DFT results

r2SCAN predicts that Ca$_{3}$Ir$_{2}$In$_{3}$ (Pnma, #62) has a cell volume per atom of 24.6 A^3/atom.
r2SCAN gives PdCuAsO (P4/nmm, #129) (at 300 K) (remark: metallic, and in good metals electrons carry most of the heat; the lattice part leaves out scattering by electrons, so may be too high) a lattice thermal conductivity (κ$_{l}$) along [100] of 6.2 W/mK, a κ$_{L}$ along b of 6.2 W/mK and a phonon thermal conductivity parallel to c of 1.3 W/mK.
r2SCAN+rVV10 predicts that AgVO$_{3}$·H$_{2}$O (Pnma, #62) has an exfoliation energy without layer relaxation of 96.8 meV Å⁻², a center-to-center distance between adjacent layers in the bulk of 7.69 Å and a closest interlayer contact distance of 1.72 Å.
r2SCAN predicts that La$_{3}$Ir$_{7}$Ga$_{2}$ (R$\bar{3}$m, #166) has a real part of the dielectric function at 633 nm of -7.5 and an imaginary relative permittivity (2nk) at 633 nm of 30.
r2SCAN gives Sc$_{5}$HfZn$_{6}$ (Cmmm, #65) an ω$_{p}$ of 3.79 eV, a Fermi velocity v$_{F}$ (rms) of 3.88 ×10⁵ m/s, a ρ$_{0}$ × λ of 14.5 ×10⁻¹⁶ Ω m², a lowest plasma frequency ω$_{p}$ of 3.64 eV, a max. plasma freq. of 3.99 eV and a ρ$_{0λ}$ along the best axis of 12.9 ×10⁻¹⁶ Ω m².
HISS gives a thin film exposing the (100) face of YAl$_{3}$O$_{6}$ (about 10 Å thick (on the ordered crystal's own axes), with Sc for the outermost Al) a computed lowest direct bandgap of 2.714 eV.
LAK predicts that Cr$_{2}$GeC MAX phase has a heat of formation of 0.08 eV per atom.
HSE06 gives interstitial In in In2O3 (Pbcn) (remark: further charges may be stable) a triple donor level (3+/2+) above E$_{v}$ of 2.35 eV, a triple donor level (3+/2+) below E$_{c}$ of 0.12 eV, a double donor level (2+/+) above E$_{v}$ of 2.42 eV, a double donor level (2+/+) below E$_{c}$ of 0.06 eV, a donor level (+/0) above E$_{v}$ of 2.46 eV and a donor level (+/0) below E$_{c}$ of 0.01 eV.
r2SCAN predicts that Rh$_{5}$Ir$_{2}$Pt$_{5}$ (C2/m, #12) has a density of states at the Fermi level with spin-orbit coupling of 1.41 per eV per atom and an E$_{coh}$ (SOC) of 5.40 eV per atom.
r2SCAN+rVV10 predicts that MnTa$_{2}$S$_{6}$ (C2/m, #12) has a Mn–S nearest-neighbor distance of 2.28 Å and a Ta–S nearest-neighbor distance of 2.48 Å.
PET-OMAD-S (machine-learned potential) gives Ge2Sn2S3Se (R-3m) a bulk modulus B$_{0}$ of 62 GPa.
HSE06 gives MgMn$_{2}$Se$_{4}$ (Fd$\bar{3}$m, #227) a computed energy band gap of 0.00 eV.
r2SCAN+rVV10 gives amorphous Ta74Al16Zr10 oxide (remark: a learned potential made the glass) a density ρ of 6.772 g/cc, a Young's modulus of 91.0 GPa, a mean coordination of the cations of 5.41, a mean nearest-neighbour bond distance of 1.946 Å and a formation energy per atom (E$_{form}$) of -3.10 eV per atom.
r2SCAN gives Mg$_{2}$NiCuGe$_{2}$ (Ibam, #72) a magnitude of C$_{Q}$(Ni) of 2.61 MHz, a highest Ni NQR frequency of 1.45 MHz, a V$_{zz}$(Cu) of -1.08 ×10²¹ V/m², a η of the EFG at Cu of 0.74, a magnitude of C$_{Q}$(Cu) of 5.77 MHz and a highest Cu NQR frequency of 3.14 MHz.
r2SCAN+U and HSE06 predicts that VMoO5 (Cm) has a frequency ω of the strongest infrared-active mode of 482 1/cm, an integrated intensity of the strongest infrared absorption band of 3014 km/mol, a total integrated IR intensity of 8939 km/mol and a highest polar longitudinal optical phonon frequency of 1011 1/cm.
r2SCAN gives Mg4PdAu5 (P4/mmm) a cell volume per atom of 17.2 A^3/atom.
r2SCAN gives FeB-type ZrGe (at 300 K) a 50% thermal conductivity accumulation frequency of 102 1/cm and a 90% thermal conductivity accumulation frequency of 181 1/cm.
HSE06 predicts that Ag$_{2}$BeGeS$_{4}$ (I$\bar{4}$, #82) has a computed min. direct gap of 2.66 eV.
r2SCAN gives Ca$_{5}$Ge$_{2}$P$_{6}$ (Pbam, #55) (at 600 K) a median heat-carrier speed in the most thermally conductive direction of 2.0 km s⁻¹ and a median τ of heat-carrying phonons along the κ$_{max}$ direction of 2.4 ps.
r2SCAN predicts that BaBiO$_{3}$ (Imma, #74) has a density ρ of 7.90 g/cc. As measured, BaBiO3 (orthorhombic) has a density of 7.88 g/cm³.
r2SCAN+U gives Mn$_{2}$Nb$_{2}$O$_{7}$ (C2/m, #12) a CB effective mass m$_{e}$* at 17° from the a* direction of 1.9 m_0, an electron mass 17° off the c-axis of 2.8 m_0 and an effective electron mass in the b direction of 8.0 m_0.
r2SCAN+U+rVV10 predicts that triclinic RbK₂TiCl₆ (P1) has a Ti–Cl nearest-neighbor distance of 2.44 Å, a K–Cl nearest-neighbor distance of 3.05 Å and a Rb–Cl nearest-neighbor distance of 3.10 Å.
r2SCAN predicts that the (0001) Li$_{3}$As surface (P6$_{3}$/mmc, #194) (11.7 Å film) has a CBM depth below vacuum of 1.57 eV.
r2SCAN+rVV10 gives MgCdZnP$_{2}$ (P3m1, #156) a shear modulus of 28 GPa and a Young's modulus of 75 GPa.
r2SCAN+rVV10 gives C$_{14}$H$_{7}$N$_{4}$O$_{12}$Rb (P$\bar{1}$, #2) a B/G of 2.56, a longitudinal elastic wave velocity (v$_{l}$) of 3.27 km s⁻¹, a shear wave velocity of 1.66 km s⁻¹, an average speed of sound of 1.86 km s⁻¹, a characteristic Debye temperature Θ of 247 K and a κ$_{ph}$,min of 0.73 W/mK.
r2SCAN+U predicts that Ba$_{2}$CdPuO$_{6}$ (P2$_{1}$/c, #14) has an energy above the convex hull of 0.0 meV atom⁻¹ and a density ρ of 7.63 g/cc.
r2SCAN gives SrMg$_{2}$GeSi (I4mm, #107) a Ge 4s electron count per atom (filled states) of 1.6, an occupied Ge 4s band centre relative to E$_{F}$ of -8.89 eV, a Ge 4p electron count per atom (filled states) of 4.1, an occupied Ge 4p band centre relative to E$_{F}$ of -2.66 eV, a Si 3p electron count per atom (filled states) of 4.0 and an occupied Si 3p band centre relative to E$_{F}$ of -2.66 eV.
HSE06 gives ordered Ta$_{1.5}$Nb$_{2.5}$Pt (Amm2, #38) a cell volume per atom of 17.3 A^3/atom.
rVV10 gives NaCa$_{4}$B$_{3}$N$_{6}$ (Im$\bar{3}$m, #229) a cell volume per atom of 13.7 A^3/atom.
HSE06 predicts that Pb$_{2}$Zn$_{3}$S$_{3}$Se$_{2}$ (R3m, #160) (remark: doubtful: it includes the strain energy of another functional's geometry) has a heat of formation of -0.63 eV per atom.
r2SCAN+rVV10 gives Ba$_{2}$PdAg$_{3}$Bi$_{4}$ (P$\bar{4}$m2, #115) an ε$_{2}$^inter(3 eV) of 10 and an ε$_{2}$^inter(5 eV) of 7.4.
r2SCAN gives HfPd$_{2}$Pt (Cmcm, #63) a DOS at the Fermi level of 0.25 per eV per atom.